Calculated properties

Task: estimate the DFT (r2SCAN) result for N in place of Ge or Si at the interface of PtSi(110) on Si0.5Ge0.5(111) (1.25×10¹⁴ per cm²) (remark: another sort of site lies lower; the Fermi level reaches a band edge; an idealized interface; this method failed its lab check).
Answer: change in n-type Schottky barrier height (doped − undoped) -0.02 eV

Task: estimate the vdW-DF-cx result for NbTaAl in P63/mmc.
Answer: density of electronic states g(E) within roughly 0.4 eV on either side of the Fermi level 0.723 states/eV per atom

Q: What does DFT (PBEsol) give for BaTa2O6 in P-31m ((11-20) plane strained biaxially by +3%)?
A: The lowest ω_opt(Γ) (< 0 if imaginary) is 21.24 cm⁻¹, the average high-frequency dielectric constant is 3.944 and the mean long-wavelength refractive index is 1.986.

Q: What does r2SCAN+U give for beta-Fe2O3?
A: The net spin moment is 0.0 Bohr magnetons per atom.
When Fe2O3 (γ, Fd-3m) is measured, the saturation moment per atom is 0.48 μB (per Fe8/3O4 formula unit).

Task: estimate the DFT (r2SCAN) result for Al on Si's site next to As on Si's site in alpha-quartz SiO2 in P3221.
Answer: metastable ε(−1/0) − Ev 4.60 eV and metastable ε(−2/−1) − Ev 4.57 eV

Task: estimate the r2SCAN+rVV10 result for melt-quenched amorphous Si0.34Te0.66 (remark: a learned potential made the glass).
Answer: dens. 4.394 g/cm3, elastic modulus 18.884 GPa, average coordination number 2.700, average bond length d_avg 2.540 Å and per-atom formation energy 0.020 eV atom⁻¹

Task: estimate the r2SCAN+rVV10 with HSE06 band edges result for a Bi-on-Se antisite in Bi2O2Se in C2/c (remark: further charges may be stable).
Answer: ε(+1/+3) − Ev 1.16 eV, Ec − ε(+1/+3) 0.45 eV, ε(−1/+1) − Ev 1.23 eV and Ec − ε(−1/+1) 0.38 eV

Q: What does DFT (r2SCAN) give for Y3Rh4In in P4/mmm?
A: The imaginary dielectric function ε2 (interband only) at 3 eV is 10 and the imaginary dielectric function ε2 (interband only) at 5 eV is 9.5.

Task: estimate the DFT (r2SCAN) result for NiPt in Cmm2.
Answer: absolute local spin moment on Pt including SOC 0.28 μB and net spin magnetic moment including spin–orbit interaction 1.15 μB per formula unit

Q: What does r2SCAN+rVV10 give for AuNb2S4 in P3m1?
A: The density of states at the Fermi level with spin-orbit coupling is 0.38 per eV per atom.

Task: estimate the r2SCAN + SOC result for Sr3Mn2Cu2Sb4 in P-3m1.
Answer: magneto-crystalline anisotropy energy density K_MCA -0.36 MJ/m³ and magnetocrystalline anisotropy energy -0.33 meV per magnetic atom

Task: estimate the HSE06 + SOC result for negative charge carriers (e⁻) in Ruddlesden–Popper Li2La2Ti3O10.
Answer: thermoelectric power (TEP) at 600 K with doping of 1e+18 per cubic centimetre -532 μV K⁻¹, thermoelectric power (TEP) at 600 K with doping of 1e+19 per cubic centimetre -334 μV K⁻¹, thermoelectric power (TEP) at 600 K with doping of 1e+20 per cubic centimetre -139 μV K⁻¹ and thermoelectric power (TEP) at 600 K with doping of 1e+21 per cubic centimetre -55 μV K⁻¹

Q: What does DFT (r2SCAN) give for ScZr2InN in P4/mmm?
A: The small-sphere absorption in water over the 400–700 nm range is 10 μm²/μm³ and the small-sphere absorption in water over the 700–1350 nm range is 5.7 μm²/μm³.

Q: What does Boltzmann equation in PET-MAD, on a structure that the potential relaxed and DFT didn't give for MgTiWFeCoAs3 in P3m1 (temperature: 300)?
A: The Tr(κL)/3 at 300 K (BTE, ML interatomic potential) is 7.37 W/m·K, the highest principal lattice thermal conductivity at 300 K from the Peierls–Boltzmann equation with a machine-learned force field is 9.53 W/m·K, the κL along the lowest-κ direction at 300 K (MLIP, BTE) is 3.05 W/m·K, the κph anisotropy ratio (max/min, 300 K, MLFF + BTE) is 3.12, the mean phonon thermal conductivity κph at 300 K for isotopically pure material (Boltzmann transport, machine-learned force field) is 7.43 W/m·K and the mean ratio of phonon linewidth to phonon frequency at 300 K from the Boltzmann equation with MLIP force constants is 0.88 %.

Task: estimate the DFT (r2SCAN) result for Eu2(CN2)Cl2 in C2/m.
Answer: europium site moment 6.78 μB

Q: What does r2SCAN + SOC give for negative charge carriers (e⁻) in Bi3InSn2Se8 in C2/m (remark: The undoped crystal's own electrons and holes change the coefficient by 10 μV/K or more up to 10¹⁹ per cm³ at 300 K, up to 10¹⁹ at 600 K and up to 10²⁰ at 900 K, and the second set's often at heavier doping and lower temperature too. Those values hang on the gap, and on giving electrons and holes the same relaxation time. r2SCAN usually makes a gap too narrow. HSE06 gives these bands a gap of 0.08 eV)?
A: The maximum power factor per unit relaxation time (PF/τ) at 300 K is 2.6 ×10¹⁰ W/(m K² s), the maximum power factor per unit relaxation time (PF/τ) at 600 K is 3.8 ×10¹⁰ W/(m K² s) and the maximum power factor per unit relaxation time (PF/τ) at 900 K is 5.3 ×10¹⁰ W/(m K² s).